When potassium strontium orthovanadate (space group P2₁2₁2₁) (temp. 300 K) is calculated with DFT-r2SCAN, the lattice thermal conductivity (a) is 1.5 W/(m K), the lattice thermal conductivity (b) is 1.7 W/(m K) and the lattice thermal conductivity (c) is 1.4 W/(m K).